Computed values

crystal  symmetry  system  theory  result  lab value
Sn3TiS7Te  P3m1  -  rVV10  lowest optical phonon at the zone centre (negative if imaginary) 18.26 cm⁻¹  -
RuO<sub>4</sub>  #15  external pressure of 3 GPa  BEEF-vdW  lowest optical phonon at the zone centre (negative if imaginary) 56.69 cm⁻¹  -
Mg5TiAl2  C222  -  MACE-MPA-0 (machine-learned potential)  lowest optical phonon at the zone centre (negative if imaginary) 98.37 cm⁻¹  -
alpha-Zn<sub>2</sub>V<sub>2</sub>O<sub>7</sub>  -  -1.5% [001] uniaxial strain, lateral dimensions fixed  DFT-r2SCAN  lowest optical phonon at the zone centre (negative if imaginary) 69.12 cm⁻¹; mean electronic relative permittivity 4.186; long-wavelength refractive index (mean over directions) 2.046  -
cotunnite-type ZrO2  Pnma  -  DFT-PBEsol  lowest optical phonon at the zone centre (negative if imaginary) 113.4 cm⁻¹; mean electronic relative permittivity 6.274; long-wavelength refractive index (mean over directions) 2.505  ZrO2 (phase not stated): electronic permittivity = 4.8 (refractive index squared), refractive index = 2.19
RuRhPt<sub>2</sub>  #123  -  BEEF-vdW  lowest optical phonon at the zone centre (negative if imaginary) 121.0 cm⁻¹  -
Sc<sub>4</sub>InYN<sub>6</sub>  #12  -  DFT-r2SCAN  lowest optical phonon at the zone centre (negative if imaginary) 135.0 cm⁻¹; mean lattice thermal conductivity at 300 K 10.16 W/(m K); mean lattice thermal conductivity at 300 K with a single isotope of each element 10.16 W/(m K)  -
Pd<sub>2</sub>Pt<sub>2</sub>Al  #12  -  DFT-HSE06  lowest optical phonon at the zone centre (negative if imaginary) 91.34 cm⁻¹  -